Calculated properties

With r²SCAN, we obtain for a neutral vacancy on the O sublattice (V_O) in cubic magnesium dioxide (oxygen chemical potential at its upper limit) a formation energy before geometry optimization of 2.03 eV and a change in total magnetic moment of 0.0 μ_B. With r²SCAN+SOC, we obtain for AgVTeO6 in P-31c (remark: The undoped crystal's own electrons and holes change the coefficient by 10 μV/K or more up to 10¹⁹ per cm³ at 300 K, up to 10²⁰ at 600 K and up to 10²¹ at 900 K, and the second set's often at heavier doping and lower temperature too. Those values, of which some even have their sign reversed, hang on the gap, and on giving electrons and holes the same relaxation time. r2SCAN usually makes a gap too narrow. HSE06 gives these bands a gap of 1.08 eV) an undoped electrical conductivity over relaxation time at room temperature of 0.20 ×10¹⁸ per Ω m s, an undoped electrical conductivity over relaxation time at 600 K of 2.1 ×10¹⁸ per Ω m s and an undoped electrical conductivity over relaxation time at 900 K of 5.4 ×10¹⁸ per Ω m s. With r²SCAN+rVV10, we obtain for MgSb2S4 in C2/m a c-axis hole effective mass of 0.49 m0, a mh* (⊥ bc plane) of 1.5 m0 and an effective mass of holes in the b direction of 1.7 m0. Calculations on a H interstitial (H_i) in Sb8Se3S9 in P-1 (under the most favorable growth conditions for the defect) with r²SCAN+rVV10 with HSE06 band edges yield an energy of formation for net charge +1 with the electron chemical potential at the VBM of 0.00 eV and an energy of formation for net charge -1 with the electron chemical potential at the VBM of 2.20 eV. With r²SCAN+rVV10, we obtain for intermetallic Ca6AuBi5 in Cmmm a real permittivity ε′ at 633 nm of -5.4 and an imaginary part of the dielectric function at 633 nm of 10. Calculations on intermetallic ScTi2Ni2 in P4/mbm with r²SCAN yield a mean net atomic charge of Sc from Bader analysis of 1.20 e, a mean net atomic charge of Ti from Bader analysis of 1.13 e and a mean net atomic charge of Ni from Bader analysis of -1.73 e. Calculations on electrons in Zr3Ni3Sb4 in I-43d with HSE06+SOC yield a S at carrier concentration 1e+18 cm⁻³ and T = 300 K of -424 uV/K, a S at carrier concentration 1e+19 cm⁻³ and T = 300 K of -231 uV/K, a S at carrier concentration 1e+20 cm⁻³ and T = 300 K of -79 uV/K and a S at carrier concentration 1e+21 cm⁻³ and T = 300 K of -20 uV/K. Calculations on intermetallic Ag5Ga2Sn in Immm with r²SCAN yield a density of states at the Fermi level with spin-orbit coupling of 0.31 per eV per atom. Calculations on mobile electrons in SnSe3 (tin selenide) in P21/m with r²SCAN+SOC (remark: The undoped crystal's own electrons and holes change the coefficient by 10 μV/K or more up to 10²¹ per cm³ at 300 K, up to 10²¹ at 600 K and up to 10²¹ at 900 K, and the second set's often at heavier doping and lower temperature too. Those values, of which some even have their sign reversed, hang on the overlap, and on giving electrons and holes the same relaxation time. r2SCAN can close a real gap. HSE06 gives these bands no gap) yield a S at carrier concentration 1e+18 cm⁻³ and T = 300 K of 13 uV/K, a S at carrier concentration 1e+19 cm⁻³ and T = 300 K of 13 uV/K, a S at carrier concentration 1e+20 cm⁻³ and T = 300 K of 10 uV/K and a S at carrier concentration 1e+21 cm⁻³ and T = 300 K of -36 uV/K. With r²SCAN shifted to the HSE06 gap, we obtain for Rb3Pr2PmO6 (rubidium praseodymium promethium oxide) in C2/m a n(589 nm, E ⊥ ab) of 1.83, a refractive index n along [100] at λ = 589 nm of 1.92 and a refractive index nb at 589 nm of 1.92. Calculations on Tm(0001) covered by α-W(110) with r²SCAN+rVV10 yield a work of separation (WoS) of 3.79 J m-2, a shortest distance across the interface of 2.84 Å and a contact potential difference of 1.63 eV. With r²SCAN, we obtain for SrAg4P2 (strontium silver phosphide) in R-3m a mean net atomic charge of Sr from Bader analysis of 1.45 e, a mean net atomic charge of Ag from Bader analysis of 0.09 e and a mean net atomic charge of P from Bader analysis of -0.91 e. Calculations on holes in the valence band of Mg2CdZn2Se5 (magnesium cadmium zinc selenide) in Imm2 with r²SCAN+SOC yield a S at carrier concentration 1e+18 cm⁻³ and T = 900 K of 642 uV/K, a S at carrier concentration 1e+19 cm⁻³ and T = 900 K of 444 uV/K, a S at carrier concentration 1e+20 cm⁻³ and T = 900 K of 252 uV/K and a S at carrier concentration 1e+21 cm⁻³ and T = 900 K of 110 uV/K. With r²SCAN, we obtain for CsHB2P2O9 in P21/c an E_hull of 0.0 meV/atom, an E_coh of 5.56 eV per atom and a D_calc of 3.18 g cm⁻³. Experiment gives Cs(B2P2O8(OH)) (phase not stated) a density of 3.189 g/cm³ (monoclinic, X-ray density). Calculations on perovskite holmium manganite with r²SCAN+U yield a formation energy of -3.08 eV per atom. Calculations on Sc5AsSe4 in Immm with r²SCAN yield an imaginary part of the interband dielectric function at 0.5 eV of 5.5, an imaginary part of the interband dielectric function at 0.75 eV of 2.5, an imaginary part of the interband dielectric function at 1 eV of 2.1, an imaginary part of the interband dielectric function at 1.25 eV of 2.0, an imaginary part of the interband dielectric function at 1.5 eV of 2.2 and an imaginary part of the interband dielectric function at 2 eV of 2.1.